Computed values

r2SCAN meta-GGA gives the (100) face of calcium tin oxide Ca6SnO8 (Fm-3m, No. 225) (O-terminated, with Ca4O2 beneath, from the bulk band edges) a surface electron affinity of 0.97 eV.
optB88-vdW predicts that a sheet of MoSSe (R3m) (2 layers) (remark: doubtful) has a surface electron affinity of 3.98 eV.
HSE06 hybrid DFT gives the (110) face of barium titanium sulfide Ba3TiS5 (I4/mcm, No. 140) (Ba-terminated, with 2 S beneath, from the bulk band edges) a surface electron affinity of 2.55 eV.
r2SCAN meta-GGA predicts that the (110) surface of Zn4O3S (I-42m) (ending in Zn2OS over Zn, from the bulk band edges) has a surface electron affinity of 5.32 eV.
HSE06 hybrid DFT predicts that the (110) face of chromium titanium tantalum oxide CrTiTaO6 (P4_2nm, No. 102) (terminated by 3 O, with Cr2Ti2Ta2O6 beneath, from the bulk band edges) has a surface electron affinity of 4.65 eV.
HSE06 hybrid DFT gives C4H16Ga2MnN4S4(001) (C2/c, No. 15) (terminated by half a layer of S, with 2 H beneath, from the bulk band edges) a surface electron affinity of 2.49 eV.
HSE06 hybrid DFT predicts that silicon diselenide(110) (P2_1/c, No. 14) (Se-terminated, with Se and SiSe2 beneath, from the bulk band edges) has a surface electron affinity of 3.51 eV.
HSE06 hybrid DFT predicts that the (110) face of yttrium copper oxide YCu2O4 (I4_1/a, No. 88) (O-terminated, with Y beneath, from the bulk band edges) has a surface electron affinity of 4.39 eV.
r2SCAN meta-GGA gives manganese silicon nitride(100) (Pna2_1, No. 33) (N-terminated, with MnSi beneath, from the bulk band edges) a surface electron affinity of 2.24 eV.
r2SCAN+U predicts that the (100) surface of Ba2VO(PO4)2 (C2/c) (ending in O over O and Ba, from the bulk band edges) has a surface electron affinity of 2.76 eV.
HSE06 hybrid DFT gives the (10-10) surface of BaCu2GeS4 (P3121) (ending in S over Cu, S and BaGe, from the bulk band edges) a surface electron affinity of 2.91 eV.
HSE06 hybrid DFT gives the (11-1) surface of Rb4P2S6·6H2O (P21/c) (ending in 4 H (out of RbS2H4) over O, O (out of RbO), Rb, Rb (out of RbO), RbS2 (out of RbS2H4) and H, from the bulk band edges) a surface electron affinity of 0.28 eV.
HSE06 hybrid DFT predicts that the (010) face of krauskopfite (BaSi2O4(OH)2·2H2O) (terminated by H (out of O2H), with H, OH, O, H, SiOH, 2 O (out of O2H) and BaO beneath, from the bulk band edges) has a surface electron affinity of 0.65 eV.
HSE06 hybrid DFT gives the (100) face of samarium vanadium oxide SmVO3 (Pnma, No. 62) (terminated by 2 O, with Sm beneath, from the bulk band edges) (remark: 4f levels left out) a surface electron affinity of 2.33 eV.
r2SCAN meta-GGA gives HZO(101) (P-4m2, No. 115) (O-terminated, with O and HfZr beneath, from the bulk band edges) a surface electron affinity of 2.68 eV.
r2SCAN-L predicts that a 2D sheet of titanium disulfide (C2/m, No. 12) (4L) has a surface electron affinity of 5.80 eV.